DFT results

r²SCAN run on CuGaLa (space group P-6m2, hexagonal) finished: average La Bader charge = 1.44 e, average Cu Bader charge = -0.66 e, average Ga Bader charge = -0.78 e
r²SCAN run on MgPd3Pt2 (space group P21/m) finished: spectral width of the indefinite-permittivity range = 0.00 eV, interband ε_2 averaged over 800–2500 nm = 53
r2SCAN+U run on NaNi2NpO6 (space group R3) finished: heat of formation = -2.00 eV/atom
r²SCAN run on In3O4 (space group Fd-3m, cubic), (311) slab finished: surface formation energy = 0.58 J/m^2
RPBE run on Fe2MnSi (space group P42/mmc), (211) surface finished: non-dissociative N2 adsorption energy with the RPBE functional = -0.48 eV
r2SCAN+rVV10 run on KHIBr (space group Pm) finished: conduction-band effective mass = 0.40 m0
r²SCAN run on Eu3OSn (space group Pm-3m, cubic) finished: mean linear thermal expansion coefficient at 300 K within the full quasi-harmonic approximation (r2SCAN) = 15.0 ppm/K, proportion of the positive part of the thermal expansion coefficient α at 300 K cancelled by phonons with Grüneisen parameter γ < 0, from the r2SCAN functional = 0.00 %
r²SCAN run on Cu3LaPd2 (space group Cmmm, orthorhombic) finished: Re ε_r at 633 nm wavelength = -5.0, ε_2 at 633 nm = 24
r2SCAN+rVV10 run on GeLaNiZn (space group R3m, rhombohedral) finished: cell volume per atom = 19.4 Å³/atom
AM05 run on ordered InSn0.5Ge0.5As (space group P1, triclinic) (remark: doubtful: it includes the strain energy of another functional's geometry) finished: heat of formation = 0.06 eV/atom
r2SCAN with HSE06 band edges run on BiBrO2Sr (space group Cmcm, orthorhombic), missing O atom (remark: further charges may be stable) finished: FWHM at 300 K of the luminescence from electron capture by a centre of charge +2 = 0.60 eV
r2SCAN+rVV10 run on C14H14N2O2S2 (space group P-1, triclinic) finished: occupation n_2p per N atom = 3.7, VBM-referenced center of mass of the occupied N 2p partial DOS = -6.04 eV, occupation n_3p per S atom = 2.9, VBM-referenced center of mass of the occupied S 3p partial DOS = -2.71 eV
r²SCAN run on InIr2Sr2 (space group C2/c, monoclinic) finished: reflectivity at 450 nm = 45 %, reflectivity at 550 nm = 47 %, reflectivity at 633 nm = 46 %, reflectivity at 650 nm = 46 %
r²SCAN run on LaIrPt (space group Imma) finished: dimensionless electron–phonon coupling λ_el-ph = 0.525, mean free path l_e of conduction electrons at 300 K = 3.566 nm
r2SCAN+U run on Ta2V0.25Co0.75O6 (space group P42/mnm, tetragonal), substitutionally disordered alloy finished: mean magnitude of m_s(Co) inside atomic spheres = 2.62 μ_B, mean magnitude of m_s(V) inside atomic spheres = 2.14 μ_B
r²SCAN run on CaMg3Cu8 (space group R3m) (remark: metallic, and in good metals electrons carry most of the heat) finished: bulk modulus divided by modulus of rigidity = 2.40, longitudinal elastic wave velocity (v_l) = 5.00 km s⁻¹, transverse elastic wave velocity v_t = 2.59 km s⁻¹, average sound velocity = 2.90 km s⁻¹, characteristic Debye temperature Θ = 352 K, minimal lattice thermal conductivity (k_min) = 0.94 W m-1 K-1
r²SCAN run on MnPt2Zn8 (space group Immm) finished: cell volume per atom = 14.5 Å³/atom
HSE06 run on NbS3 (space group P21/m, monoclinic) finished: calculated energy gap = 0.00 eV; vs observed: NbS3 (type II, P21/m): band gap 0.38 eV (Peierls gap 2Δ of the charge-density-wave state)
r2SCAN+rVV10 run on C7H4AgBrO3 (space group P21/c, monoclinic) finished: average Ag Bader charge = 0.66 e, average H Bader charge = 0.23 e, average C Bader charge = 0.31 e, average O Bader charge = -1.22 e, average Br Bader charge = -0.08 e
HSE06 run on ordered AlSb0.5As0.5 (space group P-4m2, tetragonal), interstitial As finished: acceptor level (−1/0) above E_v = 0.84 eV, acceptor level (−1/0) below E_c = 0.55 eV
r²SCAN run on Al6CaY2 (space group P6/mmm, hexagonal) finished: volume-normalized absorption cross section of a small nanosphere in water (400–700 nm) = 13 μm²/μm³, volume-normalized absorption cross section of a small nanosphere in water (700–1350 nm) = 6.1 μm²/μm³
GW (G0W0@r2SCAN) run on Br6LaNaSr (space group P3, trigonal) finished: calculated smallest valence-to-conduction band gap at the same k-point = 6.575 eV
r2SCAN+rVV10 run on Ba8PPd3 (space group R-3m, rhombohedral) finished: electric field gradient V_zz at P = 0.88 ×10²¹ V/m², P quadrupolar asymmetry parameter η_Q = 0.00
r²SCAN run on rock salt NV (remark: in its own antiferromagnetic order) finished: magnetic moment per atom = 0.00 Bohr magnetons per atom
r²SCAN run on Ag2Mg3Y (space group P6/mmm, hexagonal) finished: CIE 1976 lightness = 81, a* value = -1, CIE 1976 b* coordinate = 0.00, metric chroma C*_ab = 1
r²SCAN run on O4PrTa (space group P21/c, monoclinic) finished: bulk modulus under hydrostatic loading = 146 GPa
r²SCAN run on ordered Cs0.5Rb0.5S (space group Imm2, orthorhombic) finished: heat of formation = -1.12 eV/atom
r²SCAN run on B6Co21Ga2 (space group Fm-3m, cubic) finished: calculated energy gap = 0.00 eV
GFN1-xTB (tight binding) run on AsGa3InN3 (space group R3m, rhombohedral) (remark: doubtful: it relaxed to a cell whose proportions differ from the given one's by over 8%) finished: frequency of the lowest Γ-point optical mode (negative values denote imaginary frequencies) = 22.58 cm^-1
r²SCAN run on crystalline Mo3TaN4 gate electrode on amorphous HfO2, interfacial oxygen 7 nm⁻² (remark: a learned potential made the glass) finished: Φ_m of the separated electrode = 6.577 eV
r²SCAN run on CScSn2Y3 (space group Immm, orthorhombic) finished: electric field gradient V_zz at Sc = -11.2 ×10²¹ V/m², Sc quadrupolar asymmetry parameter η_Q = 0.02, size of the Sc NMR quadrupolar coupling C_Q = 59.5 MHz, highest ν_NQR(Sc) = 12.7 MHz, electric field gradient V_zz at Sn = 4.93 ×10²¹ V/m², Sn quadrupolar asymmetry parameter η_Q = 0.60
HSE06+SOC run on CaLu2O4 (space group Cmcm), electrons finished: thermoelectric power (TEP) at 900 K with doping of 1e+18 per cubic centimetre = -602 μV/K, thermoelectric power (TEP) at 900 K with doping of 1e+19 per cubic centimetre = -404 μV/K, thermoelectric power (TEP) at 900 K with doping of 1e+20 per cubic centimetre = -214 μV/K, thermoelectric power (TEP) at 900 K with doping of 1e+21 per cubic centimetre = -68 μV/K